Computed values

Calculations on Rb2PaPu2Se6 (space group C2/m) with r²SCAN+rVV10 shifted to the HSE06 gap yield a computed absorption edge offset above Eg of 0.02 eV, a lowest photon energy with direct absorption coefficient α_dir ≥ 10 μm⁻¹ of 2.24 eV, an absorption coefficient at 589 nm from direct transitions of 0.00 per μm and a theoretical maximum power conversion efficiency of a 0.5 μm thick solar cell from direct absorption of 11.0 %.
Calculations on C32H34N2O2S2 (space group P-1) with r²SCAN+rVV10 shifted to the HSE06 gap yield a computed absorption edge offset above Eg of 0.40 eV, a lowest photon energy with direct absorption coefficient α_dir ≥ 10 μm⁻¹ of 1.51 eV, an absorption coefficient at 589 nm from direct transitions of 0.38 per μm and a theoretical maximum power conversion efficiency of a 0.5 μm thick solar cell from direct absorption of 15.0 %.
Calculations on LaCuMgTe3 (space group P21/m) with r²SCAN+rVV10 shifted to the HSE06 gap yield a computed absorption edge offset above Eg of 0.56 eV, a lowest photon energy with direct absorption coefficient α_dir ≥ 10 μm⁻¹ of 2.57 eV, an absorption coefficient at 589 nm from direct transitions of 4.0 per μm and a theoretical maximum power conversion efficiency of a 0.5 μm thick solar cell from direct absorption of 21.3 %.
With r²SCAN+rVV10 shifted to the HSE06 gap, we obtain for ReC2O2I2 (space group R-3) a computed absorption edge offset above Eg of 0.22 eV, a lowest photon energy with direct absorption coefficient α_dir ≥ 10 μm⁻¹ of 2.14 eV, an absorption coefficient at 589 nm from direct transitions of 8.1 per μm and a theoretical maximum power conversion efficiency of a 0.5 μm thick solar cell from direct absorption of 21.1 %.
Calculations on LiY5Mo2O12 (space group Cm) with r²SCAN+U shifted to the HSE06 gap yield a computed absorption edge offset above Eg of 0.17 eV, a lowest photon energy with direct absorption coefficient α_dir ≥ 10 μm⁻¹ of 3.75 eV, an absorption coefficient at 589 nm from direct transitions of 0.40 per μm and a theoretical maximum power conversion efficiency of a 0.5 μm thick solar cell from direct absorption of 10.4 %.
With r²SCAN+U shifted to the HSE06 gap, we obtain for Ag3Fe(AsO4)2 (space group C2/m, No. 12) a computed absorption edge offset above Eg of 0.46 eV, a lowest photon energy with direct absorption coefficient α_dir ≥ 10 μm⁻¹ of 3.58 eV, an absorption coefficient at 589 nm from direct transitions of 0.00 per μm and a theoretical maximum power conversion efficiency of a 0.5 μm thick solar cell from direct absorption of 5.0 %.
With r²SCAN shifted to the HSE06 gap with spin–orbit coupling, we obtain for lisiguangite (BiCuPtS3) a computed absorption edge offset above Eg of 0.07 eV, a lowest photon energy with direct absorption coefficient α_dir ≥ 10 μm⁻¹ of 1.41 eV, an absorption coefficient at 589 nm from direct transitions of 38 per μm and a theoretical maximum power conversion efficiency of a 0.5 μm thick solar cell from direct absorption of 30.5 %.
Calculations on InSe3 (space group P1) with r²SCAN+rVV10 shifted to the HSE06 gap yield a computed absorption edge offset above Eg of 0.05 eV, a lowest photon energy with direct absorption coefficient α_dir ≥ 10 μm⁻¹ of 2.21 eV, an absorption coefficient at 589 nm from direct transitions of 7.0 per μm and a theoretical maximum power conversion efficiency of a 0.5 μm thick solar cell from direct absorption of 28.2 %.
With r²SCAN shifted to the HSE06 gap, we obtain for CuScSnS3 (space group Pnma) a computed absorption edge offset above Eg of 0.13 eV, a lowest photon energy with direct absorption coefficient α_dir ≥ 10 μm⁻¹ of 2.80 eV, an absorption coefficient at 589 nm from direct transitions of 0.00 per μm and a theoretical maximum power conversion efficiency of a 0.5 μm thick solar cell from direct absorption of 11.5 %.
With r²SCAN+rVV10 shifted to the HSE06 gap, we obtain for TeSe2 (space group R-3m, No. 166) a computed absorption edge offset above Eg of 0.44 eV, a lowest photon energy with direct absorption coefficient α_dir ≥ 10 μm⁻¹ of 1.24 eV, an absorption coefficient at 589 nm from direct transitions of 45 per μm and a theoretical maximum power conversion efficiency of a 0.5 μm thick solar cell from direct absorption of 8.6 %.
With r²SCAN+U shifted to the HSE06 gap, we obtain for Mn2Am3Sb3O14 (space group R-3m) a computed absorption edge offset above Eg of 0.03 eV, a lowest photon energy with direct absorption coefficient α_dir ≥ 10 μm⁻¹ of 2.73 eV, an absorption coefficient at 589 nm from direct transitions of 0.00 per μm and a theoretical maximum power conversion efficiency of a 0.5 μm thick solar cell from direct absorption of 17.4 %.
With r²SCAN+rVV10 shifted to the HSE06 gap, we obtain for Cs5CuP2 (space group P6_3/mmc, No. 194) a computed absorption edge offset above Eg of 0.54 eV, a lowest photon energy with direct absorption coefficient α_dir ≥ 10 μm⁻¹ of 1.54 eV, an absorption coefficient at 589 nm from direct transitions of 13 per μm and a theoretical maximum power conversion efficiency of a 0.5 μm thick solar cell from direct absorption of 15.7 %.
With r²SCAN+U shifted to the HSE06 gap, we obtain for Gd3MoO7 (space group P2_12_12_1, No. 19) a computed absorption edge offset above Eg of 0.24 eV, a lowest photon energy with direct absorption coefficient α_dir ≥ 10 μm⁻¹ of 3.48 eV, an absorption coefficient at 589 nm from direct transitions of 0.00 per μm and a theoretical maximum power conversion efficiency of a 0.5 μm thick solar cell from direct absorption of 9.7 %.
Calculations on AgBiS2 (space group I4_1/amd, No. 141) with r²SCAN shifted to the HSE06 gap yield a computed absorption edge offset above Eg of 0.04 eV, a lowest photon energy with direct absorption coefficient α_dir ≥ 10 μm⁻¹ of 0.99 eV, an absorption coefficient at 589 nm from direct transitions of 32 per μm and a theoretical maximum power conversion efficiency of a 0.5 μm thick solar cell from direct absorption of 26.3 %.
With r²SCAN shifted to the HSE06 gap, we obtain for BaZnF6 (space group R-3m) a computed absorption edge offset above Eg of 0.15 eV, a lowest photon energy with direct absorption coefficient α_dir ≥ 10 μm⁻¹ of 2.25 eV, an absorption coefficient at 589 nm from direct transitions of 2.4 per μm and a theoretical maximum power conversion efficiency of a 0.5 μm thick solar cell from direct absorption of 20.6 %.
Calculations on RbPaBi2 (space group R-3m, No. 166) with r²SCAN+rVV10 shifted to the HSE06 gap yield a computed absorption edge offset above Eg of 0.32 eV, a lowest photon energy with direct absorption coefficient α_dir ≥ 10 μm⁻¹ of 1.68 eV, an absorption coefficient at 589 nm from direct transitions of 25 per μm and a theoretical maximum power conversion efficiency of a 0.5 μm thick solar cell from direct absorption of 23.3 %.
Calculations on Na3Y2MnO6 (space group C2/m, No. 12) with r²SCAN+U shifted to the HSE06 gap yield a computed absorption edge offset above Eg of 1.45 eV, a lowest photon energy with direct absorption coefficient α_dir ≥ 10 μm⁻¹ of 4.03 eV, an absorption coefficient at 589 nm from direct transitions of 0.00 per μm and a theoretical maximum power conversion efficiency of a 0.5 μm thick solar cell from direct absorption of 2.3 %.
Calculations on BaGdCuSe3 (space group Cmcm, No. 63) with r²SCAN+rVV10 shifted to the HSE06 gap yield a computed absorption edge offset above Eg of 0.66 eV, a lowest photon energy with direct absorption coefficient α_dir ≥ 10 μm⁻¹ of 3.17 eV, an absorption coefficient at 589 nm from direct transitions of 0.012 per μm and a theoretical maximum power conversion efficiency of a 0.5 μm thick solar cell from direct absorption of 9.7 %.
Calculations on NaIn2I3 (space group Immm, No. 71) with r²SCAN+rVV10 shifted to the HSE06 gap yield a computed absorption edge offset above Eg of 0.41 eV, a lowest photon energy with direct absorption coefficient α_dir ≥ 10 μm⁻¹ of 2.96 eV, an absorption coefficient at 589 nm from direct transitions of 0.00 per μm and a theoretical maximum power conversion efficiency of a 0.5 μm thick solar cell from direct absorption of 11.4 %.
Calculations on Tl3Er2TmTe6 (space group C2/m, No. 12) with r²SCAN+rVV10 shifted to the HSE06 gap (remark: 4f levels left out) yield a computed absorption edge offset above Eg of 1.47 eV, a lowest photon energy with direct absorption coefficient α_dir ≥ 10 μm⁻¹ of 2.92 eV, an absorption coefficient at 589 nm from direct transitions of 0.034 per μm and a theoretical maximum power conversion efficiency of a 0.5 μm thick solar cell from direct absorption of 4.5 %.
With r²SCAN shifted to the HSE06 gap, we obtain for ordered Ba1.5Ca0.5TcN3 (space group P-3m1, No. 164) a computed absorption edge offset above Eg of 0.37 eV, a lowest photon energy with direct absorption coefficient α_dir ≥ 10 μm⁻¹ of 2.99 eV, an absorption coefficient at 589 nm from direct transitions of 0.51 per μm and a theoretical maximum power conversion efficiency of a 0.5 μm thick solar cell from direct absorption of 14.9 %.
With r²SCAN shifted to the HSE06 gap with spin–orbit coupling, we obtain for Ra3Bi2O6 (space group I4/mmm, No. 139) a computed absorption edge offset above Eg of 0.28 eV, a lowest photon energy with direct absorption coefficient α_dir ≥ 10 μm⁻¹ of 2.59 eV, an absorption coefficient at 589 nm from direct transitions of 4.3 per μm and a theoretical maximum power conversion efficiency of a 0.5 μm thick solar cell from direct absorption of 24.3 %.
Calculations on Tl3Y2PuS6 (space group C2/m, No. 12) with r²SCAN+rVV10 shifted to the HSE06 gap yield a computed absorption edge offset above Eg of 0.34 eV, a lowest photon energy with direct absorption coefficient α_dir ≥ 10 μm⁻¹ of 3.71 eV, an absorption coefficient at 589 nm from direct transitions of 0.00 per μm and a theoretical maximum power conversion efficiency of a 0.5 μm thick solar cell from direct absorption of 6.0 %.
Calculations on 4H-SnS2 with r²SCAN+rVV10 shifted to the HSE06 gap yield a computed absorption edge offset above Eg of 0.58 eV, a lowest photon energy with direct absorption coefficient α_dir ≥ 10 μm⁻¹ of 3.10 eV, an absorption coefficient at 589 nm from direct transitions of 0.00 per μm and a theoretical maximum power conversion efficiency of a 0.5 μm thick solar cell from direct absorption of 7.5 %.